Pd2S in Pbam by r2SCAN+rVV10 → total spin moment per formula unit 0.00 μB
La2Zr2O7 in Fd-3m by r2SCAN → net magnetisation 0.00 μB per formula unit
Li2V2Se3S in P3m1 by r2SCAN → total spin moment per formula unit 0.00 μB
cesium tetrabromocadmate (Cs₂CdBr₄) in Fd-3m by PBE → net moment per formula unit 0.00 μB
Ti2(CN2)3 in R-3c by r2SCAN (remark: the magnetic order is undecided) → total magnetic moment per formula unit 2.00 μB
tantalum niobium carbide Ta₄NbC₅ in P-3m1 by r2SCAN → magnetic moment per formula unit 0.00 μB
scandium aluminum oxide Sc₃Al₅O₁₂ in Ia-3d by HSE06+D3 → magnetic moment per formula unit 0.00 μB
ErMn2Ge2 in I4/mmm by r2SCAN (remark: other calculations of this phase find no net moment) → total magnetic moment 10.1 μB/formula unit
Li₂CaSiS₄ in I-42m by r2SCAN → total spin moment 0.00 μB/formula unit
NdOI in P4/nmm by rev-vdW-DF2 (remark: other calculations of this phase find no net moment) → net magnetic moment 3.0 μB/formula unit
thallium bismuth copper sulfide TlBi₂CuS₄ in Cmc2₁ by r2SCAN → total spin moment 0.00 μB per formula unit
Sr2PtO3 in Immm by r2SCAN → total spin moment per formula unit 0.00 μB
LaNiSn intermetallic in Pnma by PBE → total magnetic moment 0.00 μB/formula unit
CoNi₅Ir₂ intermetallic in Pbam by r2SCAN → total spin moment per formula unit 7.83 μB
magnesium platinum carbide Mg₇Pt₂C in I4/mmm by r2SCAN → total magnetic moment 0.00 μB per formula unit
GdRh intermetallic in Pm-3m by optB88-vdW → net moment per formula unit 7.0 μB